Calculated properties

Sr₂MgAg₂ (space group C2/m) by DFT (r2SCAN) -> incompressibility 30 GPa